First-principles data

ZrGeTe4(010) covered by InSb(110) by r2SCAN+rVV10 with HSE06 band edges → hole barrier from the film into the substrate -0.43 eV, electron barrier from the substrate into the film -0.98 eV